DFT results

Q: What does r2SCAN give for Pd3AgAu3 [P63/m]?
A: The CIE 1976 lightness is 81, the CIELAB red-green coordinate a* is 0.00, the b* is 4 and the C*_ab is 4.

Q: What does r2SCAN give for Nb2Ru3Ga [#123]?
A: The V/N is 15 Å3/atom.